First-principles data

MgNiBi (space group F-43m), on the lattice of MgNiSb by GGA-PBEsol => total magnetic moment per atom 0.00 Bohr magnetons per atom